With GGA-PBE, we obtain for TbMnSi (Pnma) a cell volume V (Z = 4) of 223.2 Å³.

Calculations on tetragonal PdCoPt3Ni3 (P-4m2, tetragonal) with GGA-PBEsol yield a cell volume V of 102.5 Å³ and a number of atoms in the cell of 8.

With r²SCAN, we obtain for orthorhombic Y12Cu5In (Immm, orthorhombic) a cell volume V (Z = 2) of 935.6 Å³ and a volume per atom of 25.99 Å³.

With r²SCAN, we obtain for hexagonal Sr2CuAgP2 (P-6m2, hexagonal) a cell volume V (6 atoms) of 132.7 Å³.

With PET-MAD-S 1.6 (machine-learned potential), we obtain for Nb7Mo (Pm-3) a cell volume V of 143.7 Å³ and a number of formula units Z of 1.

With PET-MAD-S 1.6 (machine-learned potential), we obtain for hexagonal CdMoN2 (P6_3mc, hexagonal) a cell volume V (Z = 2) of 95.97 Å³.

Calculations on hcp zirconium with B3LYP yield a cell volume V (2 atoms) of 48.10 Å³.

Calculations on orthorhombic MoAl (Cmcm, orthorhombic) with HISS yield a cell volume V of 118.6 Å³ and a number of atoms in the cell of 8.

With r²SCAN, we obtain for orthorhombic TaMo3 (Cmmm, orthorhombic) a cell volume V of 129.6 Å³, a number of formula units Z of 2 and a volume per atom of 16.20 Å³.

Calculations on NbCo2NiSi5 (P3m1) with GGA-PBEsol yield a cell volume V (9 atoms) of 120.4 Å³.

Calculations on wurtz-kesterite Li2ZnGeSe4 with r²SCAN yield a cell volume V of 375.2 Å³, a number of formula units Z of 2 and a volume per atom of 23.45 Å³.

Calculations on SrSnO3 (Imma) with r²SCAN yield a cell volume V of 265.3 Å³, a number of formula units Z of 4 and a volume per atom of 13.26 Å³.

Calculations on tetragonal scandium tantalate (ScTaO4) (I4_1md, tetragonal) with SevenNet-0 (machine-learned potential) yield a cell volume V of 292.5 Å³ and a number of atoms in the cell of 24.

Calculations on monoclinic Cu2GaS3 (Cc, monoclinic) with r²SCAN yield a cell volume V of 436.6 Å³ and a number of formula units Z of 4.

With GGA-PBEsol, we obtain for rhombohedral FeCo5Pd (R3m, rhombohedral) a cell volume V (hexagonal axes, Z = 3) of 236.6 Å³ and a volume per atom of 11.27 Å³.

Calculations on tetragonal PbAg2S2 (I4_1/amd, tetragonal) with GGA-PBEsol yield a cell volume V (Z = 4) of 451.5 Å³.

Calculations on monoclinic lithium tetrachloroaluminate (LiAlCl4) (P2/c, monoclinic) with r2SCAN+rVV10 yield a cell volume V (12 atoms) of 236.5 Å³.

With TM, we obtain for tetragonal Hg4SSe2Te (I-42m, tetragonal) a cell volume V of 474.7 Å³, a number of formula units Z of 2 and a volume per atom of 29.67 Å³.

Calculations on orthorhombic BiNSe2F6 (Cmmm, orthorhombic) with LDA (remark: doubtful: it relaxed to a cell whose proportions differ from the given one's by over 8%) yield a cell volume V of 315.6 Å³ and a number of formula units Z of 2.

With r²SCAN, we obtain for ScBi2FeO6 (R-3) a cell volume V (hexagonal axes, 30 atoms) of 395.2 Å³.

Calculations on monoclinic InGa2AlP2As2 (Cm, monoclinic) with MACE-MPA-0 (machine-learned potential) yield a cell volume V of 376.3 Å³ and a number of formula units Z of 2.

Calculations on cubic praseodymium hexaboride (PrB6) (Pm-3m, cubic) with PBE+D3 yield a cell volume V (7 atoms) of 69.72 Å³ and a volume per atom of 9.960 Å³.

Calculations on cubic Ni3CuN (Pm-3m, cubic) with LAK yield a cell volume V (5 atoms) of 53.59 Å³ and a volume per atom of 10.72 Å³.

Calculations on rhombohedral LiMnInS3 (R3m, rhombohedral) with r²SCAN yield a cell volume V (hexagonal axes, Z = 3) of 353.9 Å³.